{"compound": "HgZn2Te3", "space_group": "No. 9", "method": "r2SCAN+rVV10 and r2SCAN", "C46 [GPa]": -7.3}
{"compound": "C6H10INO2", "space_group": "P-1", "method": "r2SCAN+rVV10", "C24 [GPa]": -1.4, "C25 [GPa]": -0.6, "C26 [GPa]": 0.8, "C34 [GPa]": -2.0, "C35 [GPa]": 2.7, "C36 [GPa]": -0.4}
{"compound": "Bi4V2O11", "space_group": "P1", "method": "DFT (r2SCAN)", "C11 [GPa]": 63.2, "C12 [GPa]": 14.6, "C13 [GPa]": 22.4, "C22 [GPa]": 58.5, "C23 [GPa]": 14.1, "C33 [GPa]": 43.4}
{"compound": "Hf2ON2", "space_group": "P1", "method": "DFT (r2SCAN)", "C11 [GPa]": 382, "C12 [GPa]": 150, "C13 [GPa]": 152, "C22 [GPa]": 371, "C23 [GPa]": 153, "C33 [GPa]": 372}
{"compound": "Na4InSbO6", "space_group": "No. 5", "method": "DFT (r2SCAN)", "C44 [GPa]": 38.5, "C55 [GPa]": 44.9, "C66 [GPa]": 69.4, "C15 [GPa]": 7.0, "C25 [GPa]": -2.0, "C35 [GPa]": 1.5}
{"compound": "La4FeGa3O12", "space_group": "No. 2", "method": "r2SCAN+U", "C11 [GPa]": 325, "C12 [GPa]": 116, "C13 [GPa]": 146, "C22 [GPa]": 275, "C23 [GPa]": 110, "C33 [GPa]": 274}
{"compound": "MgAs4", "space_group": "No. 14", "method": "DFT (r2SCAN)", "C11 [GPa]": 78.9, "C12 [GPa]": 36.2, "C13 [GPa]": 29.5, "C22 [GPa]": 81.3, "C23 [GPa]": 30.5, "C33 [GPa]": 101}
{"compound": "WRu3", "space_group": "No. 139", "method": "DFT (r2SCAN)", "C11 [GPa]": 479, "C12 [GPa]": 263, "C13 [GPa]": 259, "C33 [GPa]": 479, "C44 [GPa]": 232, "C66 [GPa]": 253}
{"compound": "NaNdO2", "space_group": "I41/amd", "method": "DFT (r2SCAN)", "C11 [GPa]": 198, "C12 [GPa]": 101, "C13 [GPa]": 66.7, "C33 [GPa]": 83.7, "C44 [GPa]": 49.3, "C66 [GPa]": 63.9}
{"compound": "V5O9", "space_group": "No. 1", "method": "r2SCAN+U", "C45 [GPa]": -0.3, "C46 [GPa]": 12.7, "C56 [GPa]": 14.9}
{"compound": "CaSnGeO5", "space_group": "No. 15", "method": "DFT (r2SCAN)", "remark": "elastically unstable", "C44 [GPa]": 24.2, "C55 [GPa]": 78.3, "C66 [GPa]": 16.4, "C15 [GPa]": 38.2, "C25 [GPa]": 6.4, "C35 [GPa]": -12.2}
{"compound": "Ag3BiO3", "space_group": "I41", "method": "DFT (r2SCAN)", "C16 [GPa]": -3.5}
{"compound": "Sr2LaNbO6", "space_group": "No. 12", "method": "DFT (r2SCAN)", "C46 [GPa]": -10.9}
{"compound": "Y4C2TeS", "space_group": "P-6m2", "method": "DFT (r2SCAN)", "C11 [GPa]": 180, "C12 [GPa]": 54.8, "C13 [GPa]": 56.3, "C33 [GPa]": 206, "C44 [GPa]": 67.9}
{"compound": "YPd3Si", "space_group": "No. 99", "method": "DFT (r2SCAN)", "C11 [GPa]": 188, "C12 [GPa]": 89.0, "C13 [GPa]": 121, "C33 [GPa]": 211, "C44 [GPa]": 51.8, "C66 [GPa]": 58.8}
{"compound": "Cr(SO4)2", "space_group": "No. 1", "method": "r2SCAN+U", "C11 [GPa]": 75.5, "C12 [GPa]": 26.6, "C13 [GPa]": 34.3, "C22 [GPa]": 74.2, "C23 [GPa]": 39.3, "C33 [GPa]": 68.1}
{"compound": "MnCrTe4", "space_group": "No. 10", "method": "r2SCAN+rVV10", "C46 [GPa]": -7.8}
{"compound": "SrLaGa", "space_group": "No. 62", "method": "DFT (r2SCAN)", "C44 [GPa]": 21.1, "C55 [GPa]": 23.1, "C66 [GPa]": 24.6}
{"compound": "Ag5S", "space_group": "Cmmm", "method": "DFT (r2SCAN)", "C11 [GPa]": 117, "C12 [GPa]": 78.2, "C13 [GPa]": 92.2, "C22 [GPa]": 116, "C23 [GPa]": 83.9, "C33 [GPa]": 114}
{"compound": "Y3PtCu3", "space_group": "No. 44", "method": "DFT (r2SCAN)", "C44 [GPa]": 14.4, "C55 [GPa]": 16.0, "C66 [GPa]": 24.9}
{"compound": "Ba12Pt5As", "space_group": "No. 12", "method": "r2SCAN+rVV10", "C11 [GPa]": 33.5, "C12 [GPa]": 12.8, "C13 [GPa]": 8.4, "C22 [GPa]": 33.4, "C23 [GPa]": 8.6, "C33 [GPa]": 20.7}
{"compound": "Mn3Au5", "space_group": "No. 123", "method": "DFT (r2SCAN)", "C11 [GPa]": 138, "C12 [GPa]": 126, "C13 [GPa]": 114, "C33 [GPa]": 182, "C44 [GPa]": 60.6, "C66 [GPa]": 84.0}
{"compound": "Cu3AuF8", "space_group": "P-1", "method": "DFT (r2SCAN)", "C45 [GPa]": -0.4, "C46 [GPa]": -12.3, "C56 [GPa]": 4.3}
{"compound": "GeSb3Te6", "space_group": "No. 11", "method": "r2SCAN+rVV10", "remark": "elastically unstable", "C44 [GPa]": 1.3, "C55 [GPa]": 10.8, "C66 [GPa]": 10.7, "C15 [GPa]": 4.3, "C25 [GPa]": 4.5, "C35 [GPa]": -3.1}
{"compound": "C6H7IO3", "space_group": "No. 4", "method": "r2SCAN+rVV10", "C46 [GPa]": 1.4}
{"compound": "K2SrBr4", "space_group": "No. 55", "method": "r2SCAN+rVV10", "C44 [GPa]": 8.6, "C55 [GPa]": 10.9, "C66 [GPa]": 8.2}
{"compound": "LaAs3", "space_group": "No. 12", "method": "DFT (r2SCAN)", "C11 [GPa]": 118, "C12 [GPa]": 53.3, "C13 [GPa]": 38.8, "C22 [GPa]": 115, "C23 [GPa]": 50.8, "C33 [GPa]": 104}
{"compound": "C24H24N6O8S2Zn", "space_group": "No. 2", "method": "r2SCAN+rVV10", "C11 [GPa]": 32.3, "C12 [GPa]": 19.1, "C13 [GPa]": 29.7, "C22 [GPa]": 34.1, "C23 [GPa]": 14.8, "C33 [GPa]": 137}
{"compound": "CrTeS4", "space_group": "No. 10", "method": "r2SCAN+rVV10", "C46 [GPa]": -5.0}
{"compound": "WCrSi2", "space_group": "P4mm", "method": "DFT (r2SCAN)", "C11 [GPa]": 350, "C12 [GPa]": 168, "C13 [GPa]": 179, "C33 [GPa]": 443, "C44 [GPa]": 217, "C66 [GPa]": 205}
{"compound": "CsC2O2", "space_group": "No. 12", "method": "DFT (r2SCAN)", "C11 [GPa]": 28.9, "C12 [GPa]": 11.5, "C13 [GPa]": 15.4, "C22 [GPa]": 46.9, "C23 [GPa]": 22.5, "C33 [GPa]": 26.1}
{"compound": "MnV(PO4)2", "space_group": "No. 1", "method": "r2SCAN+U", "C44 [GPa]": 58.1, "C55 [GPa]": 57.2, "C66 [GPa]": 46.2, "C14 [GPa]": -4.7, "C15 [GPa]": 1.4, "C16 [GPa]": 14.0}